Simulation summary

We ran r2SCAN+U, at the ground state's structure on LiBaMgGaSiN4 (I-4) and found that its estimated depth of the Ce³⁺ 5d level below the conduction band edge is -0.09 eV. When LaMgBePN4 (P1, triclinic) is calculated with r2SCAN+U, at the ground state's structure, the estimated depth of the Ce³⁺ 5d level below the conduction band edge is 0.33 eV. We ran PBEsol, at the ground state's structure on Sr2LaAlO5 (Fmmm, orthorhombic) and found that its estimated depth of the Ce³⁺ 5d level below the conduction band edge is 0.50 eV. We ran r2SCAN+U, at the ground state's structure on CaCN2 (R-3m) and found that its estimated depth of the Ce³⁺ 5d level below the conduction band edge is 1.05 eV. When Ba2CaGa2N4 (Pnna) is calculated with r2SCAN+U, at the ground state's structure, the estimated depth of the Ce³⁺ 5d level below the conduction band edge is 0.26 eV.